GeAsSe (Pnna), biaxial ε$_∥$ = +3%, (001) plane | r2SCAN+D3(BJ) | strain energy E$_s$: 13.17 meV/atom | half-trace of the in-plane stress tensor (compression negative): 2.616 GPa
Pb$_3$TiO$_5$ (Pmmn) | HSE06 | calculated E$_g$ (direct): 3.50 eV
TiO$_2$-II, (111)-oriented surface | r²SCAN | surface ionisation energy: 7.54 eV [experiment: TiO2 (anatase, I41/amd): surface ionisation energy 7.3 eV (valence band maximum relative to vacuum)]
hexagonal P$_4$O$_{10}$ (R3c) | r2SCAN+rVV10 | conduction-band effective mass parallel to the ab plane: 0.69 mₑ | m$_e$*[001]: 0.66 mₑ
InSn$_2$Se$_4$ (I$\bar{4}$2d) | r2SCAN+rVV10 | CIELAB lightness L*: 68 | CIE a*: 0.00 | b* (CIELAB color): 7 | CIE 1976 a,b chroma: 7
Y$_4$Bi$_3$ (I$\bar{4}$3d) | r2SCAN+rVV10 | Fermi-level DOS including spin-orbit effects: 0.28 per eV per atom
Mg$_3$MnNi$_2$ (Fd$\bar{3}$m) | r²SCAN | C11: 147 GPa | C12: 40.8 GPa | C44: 48.0 GPa
monolayer MoS2 on Nb(100) | r2SCAN+rVV10 (remark: the sheet didn't stay whole) | work of separation without relaxation: 3.13 J m⁻² | interfacial spacing: 2.05 angstrom | contact work function: 3.65 eV | shift of the vacuum level caused by the 2D overlayer: 1.29 eV
Y$_2$ScVO$_6$ (R3) | r2SCAN+U | energy above the ground-state hull: 59 meV/atom | density ρ: 5.00 g/cm³
Cr(110) coating on BaO-terminated cubic perovskite-structured BaTiO$_3$(001) | r2SCAN+rVV10 with HSE06 band edges (remark: the interface didn't stay intact) | n-type Schottky barrier height: 0.50 eV
SrPd2As2 (I4/mmm), on the lattice of SrCo2As2 | r²SCAN | average nearest-neighbor distance ⟨d$_{NN}$⟩: 2.634 angstrom | avg. NN distance at the Pd site (4 neighbors): 2.515 angstrom
Sc$_6$CO$_2$N$_2$ (C2/m) | r²SCAN | interband contribution to ε$_2$ at 0.5 eV: 26 | interband contribution to ε$_2$ at 0.75 eV: 13 | interband contribution to ε$_2$ at 1 eV: 7.8 | interband contribution to ε$_2$ at 1.25 eV: 8.7 | interband contribution to ε$_2$ at 1.5 eV: 8.5 | interband contribution to ε$_2$ at 2 eV: 6.5
MgPdZn (Imma) | r²SCAN | average Bader charge of Mg: 1.56 e | average Bader charge of Pd: -1.40 e | average Bader charge of Zn: -0.16 e
Sr2Pd3InSb4 (P-4m2) | r2SCAN+rVV10 | orbital-resolved DOS at E$_F$ for Sr 4d (eV⁻¹ per Sr atom): 0.18 | orbital-resolved DOS at E$_F$ for Pd 4d (eV⁻¹ per Pd atom): 0.31 | orbital-resolved DOS at E$_F$ for In 5s (eV⁻¹ per In atom): 0.071 | orbital-resolved DOS at E$_F$ for In 5p (eV⁻¹ per In atom): 0.071 | orbital-resolved DOS at E$_F$ for Sb 5s (eV⁻¹ per Sb atom): 0.049 | orbital-resolved DOS at E$_F$ for Sb 5p (eV⁻¹ per Sb atom): 0.41
glassy ZnSnO$_x$ (Zn:Sn = 78:22) | r2SCAN+rVV10 (remark: a learned potential made the glass) | density ρ: 6.001 g/cm³ | modulus of elasticity: 106.458 GPa | avg. CN of cations: 4.651 | average bond length: 2.015 angstrom | formation energy: -1.625 eV/atom
Y$_2$RuPt (P4/mmm) | r²SCAN | free-carrier plasma frequency: 4.12 eV | Fermi-surface rms average of v$_F$: 7.32 ×10⁵ m/s | ρ·λ: 22.3 ×10⁻¹⁶ Ω m² | ħω_p,min: 3.47 eV | maximum Drude plasma frequency: 5.20 eV | ρλ along the most favorable axis: 14.8 ×10⁻¹⁶ Ω m²